Calculated properties

At the DFT-r2SCAN level, Sc2Se2O10Te (No. 14) shows a lattice vibrational entropy at 50 K of 28 J/(mol K), a lattice vibrational entropy at 100 K of 90 J/(mol K), a lattice vibrational entropy at 200 K of 212 J/(mol K), a lattice vibrational entropy at 298 K of 312 J/(mol K), a lattice vibrational entropy at 600 K of 531 J/(mol K) and a lattice vibrational entropy at 1000 K of 711 J/(mol K).

At the DFT-r2SCAN level, Ce3Na5S8 (No. 166) shows an energy above the ground-state hull of 13 meV per atom, a crystal binding energy relative to isolated atoms of 4.42 eV per atom, a density of states at the Fermi energy of 0.88 per eV per atom, a band value of the electronic specific heat coefficient of 33.0 mJ/(mol K²) and a theoretical density of 3.47 g/cc.

At the PET-MAD, harmonic, on a structure that the potential relaxed and DFT didn't level, HfIn2O5 (No. 63) shows an upper-to-lower edge frequency ratio of the lowest phonon band gap (machine-learning potential, 1 if no gap) of 1, a zero-point energy from a machine-learned potential of 61.9 meV per atom and a S_vib (298 K, MLIP) of 172.8 J/(mol K).

At the PBEsol+DMFT level, Ni2Zr2Ca (No. 139) shows an electronic specific-heat coefficient γ of 6.110 mJ/(mol K²).